First-principles data

* Ni₂K₂O₃ [P4₃2₁2, #96]: r²SCAN calculated Eg sampled on the k-grid (possibly larger than the full-zone gap, set to 0 when less than 0.1 eV) 0.88 eV